r²SCAN run on tetragonal KTbCu2F8 [No. 97] finished: ΔE_f = -2.9 eV atom⁻¹
r²SCAN+rVV10 run on monoclinic Rb2Ac2PaSe6 [No. 12] finished: E_above_hull = 57 meV atom⁻¹, atomization energy per atom = 4.89 eV atom⁻¹, ρ_calc = 5.38 g/cm^3, ΔE_f with SOC = -1.937 eV atom⁻¹
r²SCAN+rVV10 run on hexagonal SnMgSe2 [No. 186] finished: ρ_calc = 4.439 g/cm^3, average nearest-neighbor distance ⟨d_NN⟩ = 2.632 Å, lattice parameter along the a axis = 4.115 Å, unit-cell parameter c = 15.36 Å, average distance from the Mg site to its 3 nearest neighbors = 2.539 Å
PET-OMat-S (machine-learned potential) run on hexagonal TiPdGe [No. 189], under uniaxial strain of +0.5% in the [11-20] direction finished: lowest ω_opt(Γ) (< 0 if imaginary) = 68.07 1/cm